Simulation summary

BiMn2O5 (space group Pbam) | r²SCAN | total spin moment per formula unit 0.00 μB
RaTiO3 (space group Pbcm) | HSE | total magnetic moment 0.00 μB/formula unit
Rb$_2$CaSiO$_4$ (space group Pca2$_1$) | r²SCAN | total magnetic moment 0.00 μB per formula unit
BaSc$_{31}$S$_{32}$ (space group Pm) | r²SCAN (remark: the magnetic order is undecided) | net moment 2.52 μB/formula unit
Ca$_2$Fe$_7$O$_{11}$ (space group C2/m) | r²SCAN+U | total spin moment 0.00 μB/formula unit
Cu2PdTe6 (space group P21/c) | r²SCAN+rVV10 | total spin moment 0.00 μB per formula unit
PtCoGe (space group P3m1) | r²SCAN (remark: doubtful: it relaxed to a cell whose proportions differ from the given one's by over 8%; another spin order may be lower) | magnetic moment per formula unit 1.19 μB
EuFCl (space group P4/nmm) | r²SCAN | total spin moment per formula unit 7.00 μB